{"formula": "3R-tungsten diselenide", "xc": "rVV10", "cell volume (hexagonal axes) [Å³]": 192.4, "number of formula units Z": 3}
{"formula": "monoclinic Pt7Nb", "sg": "C2/m, No. 12", "xc": "r²SCAN", "cell volume V (Z = 2) [Å³]": 247.5}
{"formula": "cubic dinickel silicide (Ni2Si)", "sg": "Fm-3m, No. 225", "xc": "GGA-PBE", "cell volume V [Å³]": 150.5, "number of formula units Z": 4}
{"formula": "anatase HfO2", "sg": "I41/amd", "xc": "r²SCAN", "volume of the unit cell (Z = 4) [Å³]": 168.1}
{"formula": "orthorhombic RhLa2", "sg": "Pnma, No. 62", "xc": "r²SCAN", "unit cell volume [Å³]": 341.4, "number of formula units Z": 4}
{"formula": "Ni7Cu2", "sg": "P-62m", "xc": "EAM (force field)", "unit cell volume [Å³]": 102.3, "number of formula units Z": 1}
{"formula": "AlGaP2", "sg": "P-4m2", "xc": "GGA-PBE", "cell volume [Å³]": 83.44, "number of formula units Z": 1, "volume per atom [Å³]": 20.86}
{"formula": "vacancy-ordered double perovskite cesium hexachlorostannate", "xc": "PET-OMAD-S (machine-learned potential)", "unit-cell volume (36 atoms) [Å³]": 1108}
{"formula": "monoclinic SnNa2Cl4F2", "sg": "C2/m, No. 12", "xc": "GGA-PBEsol", "unit cell volume [Å³]": 384.4, "number of formula units Z": 2, "volume per atom [Å³]": 21.35}
{"formula": "cubic Si4GeC3", "sg": "P-43m, No. 215", "xc": "r2SCAN+D3(BJ)", "cell volume V [Å³]": 100.5, "number of formula units Z": 1}
{"formula": "monoclinic MoW3S5TeSe2", "sg": "Pm, No. 6", "xc": "rev-vdW-DF2", "unit cell volume [Å³]": 236.9, "number of atoms in the cell": 12}
{"formula": "monoclinic Sn2Li4SO5", "sg": "Cm, No. 8", "xc": "GGA-PBEsol", "cell volume V (24 atoms) [Å³]": 318.8}